- FeRh3Ga2 [P4/mmm]: PBEsol net magnetic moment 4.09 μB/formula unit
- La3PrFe4O12 [Pm]: r2SCAN+U (remark: 4f moments left out) magnetic moment 0.00 μB per formula unit